Simulation summary

intermetallic SrCaPtZn (Amm2, #38) by DFT-r2SCAN => n(Pt 5d) per atom summed over filled states 9.5, barycentre of the filled part of the Pt 5d band referenced to the Fermi energy -3.00 eV, n(Zn 3d) per atom summed over filled states 10, barycentre of the filled part of the Zn 3d band referenced to the Fermi energy -7.47 eV
Ta6MnSn2 (P-62m) by DFT-r2SCAN => Drude plasma frequency 3.06 eV, Fermi-surface rms average of vF 3.40 ×10⁵ m/s, bulk resistivity × electron mean free path 18.8 ×10⁻¹⁶ Ω m², smallest intraband plasma frequency 2.40 eV, maximum Drude plasma frequency 4.08 eV, resistivity–mean free path product along the best axis 10.4 ×10⁻¹⁶ Ω m²
BiSbAlS4I (Cm) by r2SCAN+D3(BJ) (remark: doubtful) => harmonic average of the effective mass of holes over crystal directions 0.820 m_0
LaS2 (Pnma), F on S's site, site 4c at 0.1 0.25 0.66, in the growth that favours it most by r2SCAN with HSE06 band edges => formation energy with the Fermi level at midgap 1.22 eV
Mn5SiB2 (I4/mcm), Si 2p core level, reference: silicon, in space group 227 by DFT-r2SCAN => BE relative to EF 98.49 eV, core-level shift -0.30 eV, initial-state shift -0.14 eV, final-state contribution to the core-level shift -0.16 eV
intermetallic GdNiIn (P-62m, #189) by DFT-r2SCAN => magnitude of e²qQ/h at the In site 43.0 MHz, In NQR frequency ν_NQR (highest line) 7.15 MHz
C6H16Cl4MnN2 (P2_1/m, #11) by r2SCAN+rVV10 shifted to the HSE06 gap => principal refractive index at 589 nm (axis inclined 38° to c) 1.65, index of refraction at 589 nm along a principal axis tilted 39° from a 1.66, refractive index n along [010] at λ = 589 nm 1.66
LiSrZnF6 (P312) by mBEEF => volume per atom 13.6 Å³ per atom
Na2CdGe2S6 (Cc) by HSEsol => E_f -0.78 eV per atom
RbZn2(BO3)Cl2 (R32, #155), V_Cl defect by DFT-HSE06 => ε(0/+) − Ev 4.13 eV, Ec − ε(0/+) 1.48 eV, ε(−/0) − Ev 4.63 eV, Ec − ε(−/0) 0.97 eV
cesium thallium zinc fluoride (CsTlZnF6) (Imma, #74) by DFT-HSE06 => calculated band gap 3.68 eV
Fe5Si (P-3m1) by DFT-r2SCAN => mean Fe Bader volume 11.1 Å3, mean Si Bader volume 13.4 Å3
copper gallium telluride (Cu3GaTe4) (I-42m, #121), using the Ag3GaTe4 cell parameters by MS1 => density of states within about 0.2 eV of the Fermi energy 0.752 states/eV per atom
ZnCd4SSeTe3 (Cm, #8) by DFT-PBEsol => E_f -0.45 eV per atom
bismuth zinc fluoride (Bi2ZnF12) (P-1, #2) by r2SCAN+rVV10 => incompressibility 29 GPa
Ti6CN (P-31c, #163) by DFT-r2SCAN => energy of the highest-frequency phonon mode 75 meV